CaGe4 (space group P-3m1) by r²SCAN → magnetic moment per atom 0.00 μ_B/atom
Cs4TlCa3F12 (space group Im-3m) by r²SCAN → magnetic moment per atom 0.00 μ_B/atom
Cr3Te4 (space group C2/m) by BEEF-vdW → magnetic moment per atom 1.41 μ_B/atom [lab value: saturation moment per atom 0.986 μB (monoclinic)]
BaMnPF (space group P4/nmm) by HSE → magnetic moment per atom 0.00 μ_B/atom